At the hybrid DFT (HSE06) level, CsOH [Cmc21] shows a unit cell volume (Z = 4) of 231.7 Å³. According to DFT-PBEsol, MoPt4 [I4/m] has a volume of the unit cell of 149.3 Å³ and a number of formula units Z of 2. According to PET-OMAD-S (machine-learned potential), Heusler YAu2In has a unit cell volume (Z = 4) of 325.8 Å³. According to r2SCAN+rVV10, Tl5Te2I [I4/mcm, no. 140] has a unit-cell volume (32 atoms) of 1098 Å³. At the DFT-PBE level, Ni6MnO8 [R-3m, no. 166] shows a volume of the conventional unit cell (hexagonal axes) of 435.8 Å³ and a number of formula units Z of 3. At the DFT (r2SCAN) level, scheelite lutetium niobate shows a unit-cell volume (24 atoms) of 285.1 Å³. According to DFT (r2SCAN), BaPbFeMoO6 [R3m] has a unit cell volume (hexagonal axes) of 385.8 Å³ and a number of formula units Z of 3. At the DFT (r2SCAN) level, InYO2 [P6_3/mmc, no. 194] shows a conventional cell volume of 133.2 Å³ and a number of formula units Z of 2. At the DFT-PBEsol level, TaTe4 (tantalum tetratelluride) [P4/mcc, no. 124] shows a cell volume (10 atoms) of 286.4 Å³. At the DFT-PBEsol level, In2AlPAs2 [Pm, no. 6] shows a volume of the conventional unit cell of 305.1 Å³ and a number of atoms in the cell of 12. At the DFT (LDA) level, rock-salt cesium fluoride shows a unit cell volume of 197.8 Å³, a number of atoms in the cell of 8 and a volume per atom of 24.73 Å³. At the PET-OMAD-S (machine-learned potential) level, Sc2AsN [Cm, no. 8] shows a unit cell volume of 454.2 Å³ and a number of formula units Z of 6. According to Tersoff (force field), Si7Ge [P-43m] has a unit-cell volume of 162.7 Å³, a number of formula units Z of 1 and a volume per atom of 20.33 Å³. At the rVV10 level, C10H10Cl2HgN6O2 [P-1, no. 2] shows a unit cell volume (31 atoms) of 338.2 Å³. According to r2SCAN+rVV10, RhSbSe [P213] has a unit cell volume of 238.3 Å³ and a number of atoms in the cell of 12. According to DFT (r2SCAN), Fe2Al [P-3m1] has a volume of the unit cell (Z = 2) of 73.74 Å³ and a volume per atom of 12.29 Å³.